First-principles data

Calculations on NaAsS2 (Cc, monoclinic) with r2SCAN, static, by perturbation theory yield a powder average of the second-order non-linear coefficient d at zero frequency of 27.58 pm/V and a largest static nonlinear optical coefficient d for parallel polarisations of 63.79 pm/V.